Simulation summary

## orthorhombic perovskite terbium orthoferrite
r2SCANh results
remark: 4f levels left out
calculated band gap E$_g$: 3.05 eV

## Pm-3m PdCu3(100) on P4/nmm BiOF(001)
r2SCAN+rVV10 with HSE06 band edges results
remark: this method failed a lab check: a barrier's change between two metals on one substrate
hole Schottky barrier: 3.22 eV